crystal; space group; case; theory; remark; computed VBM–CBM gap [eV]
Ag₃SnP₇; P2₁/m; -; HSE06 hybrid DFT; -; 1.09
In7Sn2; P-31m; -0.8% biaxial strain in the (11-20) plane; WC; -; 0.00
Mg2CdO3; P-3m1; at 4 GPa; AM05; -; 2.10
NaHgS; C2/m; on the lattice of NaHgSe; HSE06 hybrid DFT; doubtful: it relaxed to a cell whose proportions differ from the given one's by over 8%; 2.83